Simulation summary

We ran r²SCAN+rVV10 on CsGaSO3Cl3F [P1] and found that its total magnetic moment is 0.00 μB per formula unit.
We ran DFT-PBEsol on Ti₂VC₃ [P6₃/mmc] and found that its total magnetic moment is 0.00 μB per formula unit.
We ran DFT (r2SCAN) on Ti3Ta2N4 [P-3m1] and found that its total magnetic moment is 0.00 μB per formula unit.
When Sr₃GaO₂ [C2/m] is calculated with DFT (r2SCAN) (remark: the magnetic order is undecided), the total magnetic moment is 0.14 μB per formula unit.
We ran rev-vdW-DF2 on Ca₂In₂Te₅ [P3̄m1] and found that its total magnetic moment is 0.00 μB per formula unit.
We ran hybrid DFT (HSE06) on RbCuSe [Cmcm] and found that its total magnetic moment is 0.00 μB per formula unit.
We ran DFT (r2SCAN) on Pt₂AuH₂ [I4/mmm] and found that its total magnetic moment is 0.00 μB per formula unit.
When VPt2S6 [P-3m1] is calculated with PBEsol+SOC (remark: another spin order may be lower), the total magnetic moment is 1.08 μB per formula unit.
We ran r²SCAN+rVV10 on SrMg₂N₂ [P3̄m1] and found that its total magnetic moment is 0.00 μB per formula unit.
We ran DFT (LDA) on NiSnBr₆ [R3] (remark: another spin order may be lower) and found that its total magnetic moment is 2.0 μB per formula unit.
We ran rMGGAC on 1T-vanadium(IV) selenide and found that its total magnetic moment is 1.08 μB per formula unit.
We ran DFT (r2SCAN) on Ti₄CrMoN₆ [C2/m] (remark: another spin order may be lower) and found that its total magnetic moment is 2.20 μB per formula unit.
We ran HISS on Mn2GeSe4 [Cmmm] (remark: not the ground state) and found that its total magnetic moment is 0.00 μB per formula unit.
We ran r²SCAN+U+rVV10 on FrTi2Br7 [P21/m] and found that its total magnetic moment is 0.00 μB per formula unit.
We ran r²SCAN+U+rVV10 on CsTi₂Cl₇ [P2/c] and found that its total magnetic moment is 0.00 μB per formula unit.
When Ba₂LaRuO₆ [P1̄] is calculated with DFT-PBEsol (remark: not the ground state), the total magnetic moment is 3.0 μB per formula unit.
When WReAl [P4/mmm] is calculated with DFT (r2SCAN), the total magnetic moment is 0.00 μB per formula unit.
We ran r²SCAN+rVV10 on CaSb₂F₈ [P1] and found that its total magnetic moment is 0.00 μB per formula unit.
We ran DFT (r2SCAN) on LiSr₅V₄O₁₅ [R3̄m] (remark: another spin order may be lower) and found that its total magnetic moment is 1.0 μB per formula unit.
We ran r²SCAN+rVV10 on Zr2N2Te [P63/mmc] and found that its total magnetic moment is 0.00 μB per formula unit.
We ran DFT (r2SCAN) on YSc(BO3)2 [R-3] and found that its total magnetic moment is 0.00 μB per formula unit.
When K₂Cr₂UTe₆ [C2/m] is calculated with r²SCAN+rVV10, the total magnetic moment is 8.00 μB per formula unit.
We ran r²SCAN+D3 on antifluorite dipotassium hexabromoplatinate and found that its total magnetic moment is 0.00 μB per formula unit.
We ran DFT (r2SCAN) on BaFe₂F₈ [I422] and found that its total magnetic moment is 0.00 μB per formula unit.
When NdMnSiH [P4/nmm] is calculated with DFT (r2SCAN) (remark: 4f moments left out), the total magnetic moment is 0.00 μB per formula unit.
We ran r²SCAN+U on NiSO₄ (nickelous sulfate) [Cmcm] and found that its total magnetic moment is 0.00 μB per formula unit.
When ScZr4Te8 [C2/m] is calculated with DFT (r2SCAN), the total magnetic moment is 0.00 μB per formula unit.
We ran BEEF-vdW on Li₁₅Cu₈Ge₆ [R3̄m] and found that its total magnetic moment is 0.00 μB per formula unit.
We ran PBEsol+U+SOC on CuAgCoBr₄ [I4̄] (remark: another spin order may be lower) and found that its total magnetic moment is 3.00 μB per formula unit.
When MgNpO₄ [Cmmm] is calculated with r²SCAN+U, the total magnetic moment is 0.00 μB per formula unit.
When RhHf₃S₆ [R3̄] is calculated with DFT (r2SCAN), the total magnetic moment is 0.00 μB per formula unit.
We ran DFT (r2SCAN) on PaMnSi [Pnma] and found that its total magnetic moment is 0.00 μB per formula unit.